DFT results

Boltzmann equation in PET-MAD, on a structure that the potential relaxed and DFT didn't run on Rb2Na2GaAl3Bi4Sb12 in Pm, #6, temperature: 300 finished: isotropic average of the lattice thermal conductivity κ_l at 300 K from MLP-based BTE calculations = 0.52 W m⁻¹ K⁻¹, largest principal value of the lattice thermal conductivity tensor at 300 K (machine learning interatomic potential, phonon BTE) = 0.99 W m⁻¹ K⁻¹, lattice thermal conductivity along the least conductive direction at 300 K (BTE, machine-learned potential) = 0.28 W m⁻¹ K⁻¹, lattice thermal conductivity anisotropy ratio κ_max/κ_min at 300 K (BTE, machine-learned potential) = 3.57, direction-averaged LTC in the isotopically pure limit at 300 K (MLP-based phonon BTE) = 0.52 W m⁻¹ K⁻¹, mode-averaged relative phonon linewidth ⟨Γ/ω⟩ (MLFF + BTE, 300 K) = 4.94 %
revPBE+D3 run on Li2In2SiSe6 in Cc, #9 finished: E_form = -0.7 eV per atom
r2SCAN meta-GGA run on Y2Pd12BiP in I4/mmm finished: density ρ = 10.50 g/cc, mean nearest-neighbour distance = 2.670 Å, length of lattice vector a = 7.981 Å, lattice constant c = 8.416 Å, average nearest-neighbor distance at the 12-coordinate P site = 2.783 Å
r2SCAN meta-GGA run on (010) VCoNiRh surface in Pmmm, #47, NiRh-terminated, with VCo beneath finished: electron work function = 4.5 eV
r2SCAN+U run on CoIrAsO6 in P-31c, #163 finished: mean atomic volume = 10 Å^3/atom
r2SCAN+rVV10 run on Na3Dy2BiTe6 in C2/m, #12 finished: E_form = -1.3 eV per atom
r2SCAN+SOC run on zirconium(IV) molybdate in Pmn21, #31, mobile electrons finished: (S²σ/τ)_max at T = 300 K = 4.0 ×10¹⁰ W/(m K² s), (S²σ/τ)_max at T = 600 K = 9.1 ×10¹⁰ W/(m K² s), (S²σ/τ)_max at T = 900 K = 13 ×10¹⁰ W/(m K² s)
r2SCAN meta-GGA run on SrMgZn2Al2 in P-3m1, #164 finished: colour parameter L* = 85, CIELAB a* = -1, b* (CIELAB color) = -2, CIELAB chroma C* = 2